Computed values

formula, symmetry, system, method, remark, result
Rb₂BaOsO₄, "I-4, No. 82", -, r²SCAN, -, Os spin moment magnitude (with SOC) 0.76 μB; total spin moment (SOC included) 1.91 μB per formula unit
amorphous Ge₀.₁Sb₀.₁₁Te₀.₁₂Se₀.₆₇, -, -, r²SCAN+rVV10, a learned potential made the glass; its conductivities tend to be high, Cahill-Pohl minimum thermal conductivity at 300 K 0.24 W/(m K); Cahill-Pohl lower limit to the thermal conductivity at high T 0.25 W/(m K); v_L 2.12 km s⁻¹; v_T 1.14 km s⁻¹
Li₂MgSiS₄, "I-4, No. 82", -, HSE, -, average volume per atom 20.2 Å^3/atom
CaSc₂Te₄, "P2/m, No. 10", -, r²SCAN+SOC, "The undoped crystal's own electrons and holes change the coefficient by 10 μV/K or more up to 10¹⁸ per cm³ at 300 K, up to 10¹⁹ at 600 K and up to 10²⁰ at 900 K, and the second set's often at heavier doping and lower temperature too. Those values hang on the gap, and on giving electrons and holes the same relaxation time. r2SCAN usually makes a gap too narrow. HSE06 gives these bands a gap of 0.54 eV", "Seebeck coefficient α (undoped, direction of maximum σ, T = 300 K) 19 μV K⁻¹; Seebeck coefficient α (undoped, direction of maximum σ, T = 600 K) -17 μV K⁻¹; Seebeck coefficient α (undoped, direction of maximum σ, T = 900 K) -25 μV K⁻¹; Seebeck coefficient α without doping (second most conductive axis, T = 300 K) 177 μV K⁻¹; Seebeck coefficient α without doping (second most conductive axis, T = 600 K) 100 μV K⁻¹; Seebeck coefficient α without doping (second most conductive axis, T = 900 K) 70 μV K⁻¹"
Ga₂TeS₂, "I4₁md, No. 109", (110)-oriented surface, RPBE, relaxed again to a volume 10% larger than its try's, RPBE ΔE_ads(*C) 3.62 eV
ordered Sr₀.₅Ca₀.₅Br, "R-3m, No. 166", -, r²SCAN, -, lowest optical phonon frequency at Γ (imaginary shown as negative) 40.57 cm^-1
BiMnCr₂O₈, "Cmmm, No. 65", -, r²SCAN+U, -, 3d orbital population per Cr atom (occupied states) 4.0; occupied Cr 3d band centre relative to E_F -2.85 eV; 2p orbital population per O atom (occupied states) 4.9; occupied O 2p band centre relative to E_F -3.61 eV
C₃H₅ClCu₂N₄S, "C2/c, No. 15", -, r²SCAN+rVV10, -, elastic stiffness C11 71.2 GPa; elastic stiffness C12 19.7 GPa; elastic stiffness C13 19.9 GPa; elastic stiffness C22 31.7 GPa; elastic stiffness C23 23.8 GPa; elastic stiffness C33 58.1 GPa
MgSn3Zn2O6, Cm, "neutral Mg-on-Zn antisite (site 1 of 2), 24-atom cell, from the pure elements", LDA, doubtful: it includes the strain energy of another functional's geometry, formation enthalpy -2.33 eV
CuGaCOCl₄, "P-1, No. 2", -, r²SCAN+rVV10, -, distance to the convex hull 75 meV/atom; energy of cohesion 3.92 eV atom⁻¹; density 2.77 g/cm³
"amorphous Y–Hf–O (18.2 at.% Y, 18.2 at.% Hf and 63.6 at.% O)", -, -, r²SCAN+rVV10, a learned potential made the glass, Born effective charge averaged over Hf atoms 4.82 e; Born effective charge averaged over O atoms -2.47 e; Born effective charge averaged over Y atoms 3.81 e
CuInHfS₃, "P2₁/m, No. 11", -, r²SCAN shifted to the HSE06 gap, -, calculated excess of the optical onset over the energy gap 0.42 eV; direct absorption edge (α = 10 μm⁻¹) 2.56 eV; 589 nm absorption coefficient due to k-conserving transitions 3.7 per μm; theoretical maximum power conversion efficiency of a 0.5 μm thick solar cell from direct absorption 22.4 %
Y2ScAg3, P4/mmm, -, HSE, -, average volume per atom 22.9 Å^3/atom
amorphous Al₀.₅₇Si₀.₂₆B₀.₁Y₀.₀₇O₁.₆₃, -, -, r²SCAN+rVV10, a learned potential made the glass, density 2.940 g/cm³; Young's modulus E 103.424 GPa; mean number of nearest neighbours around a cation 4.326; average nearest-neighbor bond length 1.787 Å; E_form -3.109 eV atom⁻¹
Na₃PbCe₂S₆, "C2/m, No. 12", -, r²SCAN, -, energy of cohesion 4.35 eV atom⁻¹; density 4.23 g/cm³; spin-orbit-corrected formation energy per atom -1.690 eV atom⁻¹
Fe(CO₃)(O₂), "P1, No. 1", -, HSE, -, largest unsigned sphere-projected magnetic moment among iron sites 3.95 μB; largest unsigned sphere-projected magnetic moment among oxygen sites 0.41 μB
C18H20CuN4O6, P-1, -, r²SCAN+rVV10, -, N-projected ⟨ω_ph⟩ 698 cm^-1; H-projected ⟨ω_ph⟩ 1682 cm^-1; Cu-projected ⟨ω_ph⟩ 204 cm^-1; C-projected ⟨ω_ph⟩ 863 cm^-1; O-projected ⟨ω_ph⟩ 484 cm^-1
NaCeP₂Se₆, "P2₁/c, No. 14", -, rVV10, -, spin moment per Ce atom 0.99 μB
MgInGa₄S₈, "F-43m, No. 216", -, HSE, -, bulk modulus K 77 GPa
β-Zn2P2O7, C2/m, -, r²SCAN, -, high-frequency dielectric constant ε_∞ (r2SCAN) 3.04
Hg₃SbO₂F₆, "R-3m, No. 166", -, r²SCAN+rVV10, -, average volume per atom 15.8 Å^3/atom
Ge7Si3, R3m, -, GFN1-xTB (tight binding), -, C33 132.4 GPa; C44 33.58 GPa; Poisson's ratio (Hill) 0.283; Vickers hardness H_V from an empirical formula 5.616 GPa; v_L (polycrystal) 5.430 km s⁻¹; polycrystalline transverse sound velocity 2.988 km s⁻¹
sulvanite-type Cu3TaS4, P-43m, S vacancy, DD-RSH-CAM, -, (+1/0) donor level above the valence band 1.16 eV; (+1/0) donor level below the conduction band 2.44 eV; (0/-1) acceptor level above the valence band 3.20 eV; (0/-1) acceptor level below the conduction band 0.40 eV
Mg₂Au₅Ge, "Cmmm, No. 65", -, r²SCAN, -, average volume per atom 17.4 Å^3/atom